Q: What does MVS give for the (11-20) surface of rhombohedral ScInSe<sub>2</sub> in R3m, No. 160 (5.7 Å slab)?
A: The CBM depth below vacuum is 3.9 eV.

Task: estimate the HSE06 hybrid DFT result for the (110) surface of triclinic BaMo(PO<sub>4</sub>)<sub>2</sub> in P-1, No. 2 (top layer O, then O, from the bulk band edges).
Answer: CBM depth below vacuum 4.7 eV

Q: What does r2SCAN+rVV10 give for the (001) surface of tetragonal germanium ditelluride in I-42d, No. 122 (top layer 2 Te, then Ge, from the bulk band edges)?
A: The CBM depth below vacuum is 4.7 eV.

Q: What does HSE06 hybrid DFT give for the (11-1) surface of monoclinic FeRuO<sub>4</sub> in P2<sub>1</sub>/c, No. 14 (top layer 0.75 O (out of O), then FeRuO<sub>2</sub>, from the bulk band edges)?
A: The CBM depth below vacuum is 5.8 eV.

Task: estimate the r2SCAN meta-GGA result for the (110) surface of monoclinic Bi<sub>2</sub>Si<sub>2</sub>O<sub>7</sub> in C2/m, No. 12 (top layer O, then O and Bi, from the bulk band edges).
Answer: CBM depth below vacuum 3.8 eV

Task: estimate the r2SCAN meta-GGA result for the (001) surface of triclinic MgMo<sub>3</sub>S<sub>4</sub> in P-1, No. 2 (top layer MgS, then S, from the bulk band edges).
Answer: CBM depth below vacuum 4.0 eV

Task: estimate the HSE06 hybrid DFT result for the (120) surface of orthorhombic Ga<sub>2</sub>GeO<sub>4</sub> in Ama2, No. 40 (top layer half a plane of O, then O and Ga, from the bulk band edges).
Answer: CBM depth below vacuum 2.6 eV

Q: What does r2SCAN+D3(BJ) give for the (100) surface of orthorhombic ordered Ga<sub>0.2</sub>Al<sub>0.8</sub>P<sub>0.8</sub>As<sub>0.2</sub> in Imm2, No. 44 (7.8 Å slab)?
A: The CBM depth below vacuum is 4.2 eV.

Task: estimate the HSE06 hybrid DFT result for the (101) surface of orthorhombic BaCaSn in Pnma, No. 62 (top layer BaSn, then Ba, from the bulk band edges).
Answer: CBM depth below vacuum 2.2 eV

Q: What does r2SCAN meta-GGA give for the (110) surface of Ba6Fe8S15 in I4/m (ending in S over Ba, from the bulk band edges)?
A: The CBM depth below vacuum is 4.0 eV.

Q: What does HSE06 hybrid DFT give for the (0001) surface of Bi5Ga3Cl12 in R-3c (ending in Bi over 3 Cl, from the bulk band edges)?
A: The CBM depth below vacuum is 4.4 eV.

Task: estimate the HSE06 hybrid DFT result for the (001) surface of monoclinic ordered GeTe<sub>0.5</sub>S<sub>0.5</sub> in P2<sub>1</sub>/m, No. 11 (top layer S, then Ge, from the bulk band edges).
Answer: CBM depth below vacuum 4.1 eV

Task: estimate the HSE12s result for the (110) surface of cubic Ba<sub>2</sub>CaFeO<sub>6</sub> in Fm-3m, No. 225 (5.8 Å slab) (remark: doubtful: this k-mesh is coarse for a metal).
Answer: CBM depth below vacuum 3.8 eV

Task: estimate the optB86b-vdW result for the (100) surface of Pb3SSeTe in C2/m (13.0 Å film).
Answer: CBM depth below vacuum 3.9 eV

Task: estimate the r2SCAN meta-GGA result for the point defect Co<sub>Rh</sub> in a sheet of RhAlCl<sub>6</sub> (site fraction 1/4).
Answer: CBM depth below vacuum 5.5 eV

Q: What does HSE12 give for a freestanding sheet of ordered HfS<sub>0.5</sub>Se<sub>1.5</sub>?
A: The CBM depth below vacuum is 4.7 eV.